Simulation summary

Zr2FeRuCo8 (space group P-4m2) was studied in DFT-r2SCAN, where its unit-cell volume (Z = 1) equals 154.0 Å³ and its volume per atom equals 12.83 Å³.
Within r2SCAN+D3(BJ)-ATM, CsScS₂ (space group #194) is found to have a unit-cell volume of 204.3 Å³ and a number of atoms in the cell of 8.